DFT results

crystal	space group	theory	remark	result
SrZr(BO3)2	P6_3/m	r²SCAN	-	net moment 0.00 μB per formula unit
KNaIn2Te4	I-4	r2SCAN+rVV10	-	net moment 0.00 μB per formula unit
Ca3TiCAs2	P-6m2	GGA-PBEsol	another spin order may be lower	net magnetic moment 1.18 μB per formula unit
TlBiS2	I41/amd	r2SCAN+rVV10	-	net moment 0.00 μB per formula unit
CuCo3	P-6m2	GGA-PBE	another spin order may be lower	total magnetic moment per formula unit 4.70 μB
NpI2Br2	P2/m	r2SCAN+rVV10	-	magnetic moment per formula unit 0.00 μB
BiI3	P21	GGA-PBE	-	magnetic moment 0.00 μB/formula unit
B2 NiMn	Pm-3m	GGA-PBEsol	-	net moment per formula unit 4.30 μB
Au2CSe	Cmcm	r2SCAN+rVV10	-	magnetic moment per formula unit 0.00 μB
Co2CuIn4	C2/m	HSE	another spin order may be lower	net moment 3.39 μB per formula unit
CsPuVCl6	P312	r2SCAN+U+rVV10	-	net magnetic moment per formula unit 2.00 μB
TaCo2Ir	P4/mmm	r²SCAN	-	net moment 1.6 μB/formula unit
Cs3Ga2BTe2S4	P-1	r2SCAN+rVV10	-	net moment 0.00 μB per formula unit
TaHf4VC3	P3m1	LDA	-	magnetic moment 0.00 μB/formula unit
Bi2GeS4	R3m	r2SCAN+D4	-	net moment 0.00 μB per formula unit
AgHoO2	R-3m	r²SCAN	not the ground state	magnetic moment 4.0 μB per formula unit
BaS	P63/mmc	r²SCAN	-	total spin moment 0.00 μB/formula unit
ScVWO7	P31c	r²SCAN	-	net moment per formula unit 0.00 μB
ZrAl2	I4_1/amd	r²SCAN	-	magnetic moment 0.00 μB per formula unit
Zn4InAl5S12	P1	HSE	-	total spin moment per formula unit 0.00 μB
Na2NiO2	I4/mmm	r2SCAN0	other calculations of this phase find no net moment	total magnetic moment per formula unit 2.0 μB
KMgVO4	P6_3	r²SCAN	-	total spin moment 0.00 μB per formula unit
wurtz-stannite Ag2CdGeS4	-	r²SCAN	-	total magnetic moment 0.00 μB per formula unit
Li2BaTiO4	Ama2	r²SCAN	-	total spin moment 0.00 μB per formula unit